r²SCAN gives Zr2Cd intermetallic (P63/mmc) (same cell size and shape as Zr2In) (remark: doubtful) a lowest optical phonon frequency at Γ (imaginary shown as negative) of -93.92 cm^-1.
r²SCAN gives YMgZn4 (P6/mmm) (remark: metallic, and in good metals electrons carry most of the heat) a B/G ratio of 1.66, a vl of 4.81 km/s, a shear sound velocity of 2.78 km/s, an average sound speed v_avg of 3.08 km/s, a Debye temp. of 349 K and a minimum lattice thermal conductivity of 0.83 W/(m·K).
revPBE+D3 predicts that EuLiPSe4 (Ama2) (remark: in its own antiferromagnetic order) has a magnetic moment per atom of 0.00 μB/atom.
GGA-PBEsol predicts that HgCu4 (I4/m) (-1% uniaxial strain along [110]) has a density of states within about 0.2 eV of the Fermi energy of 0.286 states/eV per atom, a strain energy per atom of 0.323 meV atom⁻¹ and a longitudinal stress in uniaxial tension (+) or compression (−) of -0.634 GPa.
r²SCAN predicts that HfZr12In3 intermetallic (P4/mmm) has an average Bader charge of Hf of -0.28 e, an average Bader charge of Zr of 0.40 e and an average Bader charge of In of -1.49 e.
r2SCAN+rVV10 predicts that Bi3O4F (C2/m) has a cell volume per atom of 16.3 Å³/atom.
r²SCAN predicts that SrAl2Ge2 (I4/mmm) has a L* (CIELAB colour) of 75, a redness (a*) of -1, a colour coordinate b* of -5 and a chroma C* of 5.
r2SCAN+rVV10 with HSE06 band edges gives antisite selenium on the arsenic sublattice in As2SeS2 (P21/c) (reduced coordinates (0.05, 0.13, 0.28), position 4e) a ZPL position for hole capture by a center of charge 0 of 1.01 eV, a reorganization energy for hole capture by the q = 0 defect of 0.62 eV, a mean phonon energy Eph for capture of a hole by the 0 charge state of 11 meV, a lower limit on the Huang–Rhys factor for hole capture by a center of charge 0 of 54.5 and a classical energy barrier for hole capture by multiphonon emission at charge 0 of 0.06 eV.